DFT results

With PBEsol+DMFT, we obtain for LaCoIrAsP (C222, No. 21) an electronic specific-heat coefficient γ of 11.955 mJ/(mol K²).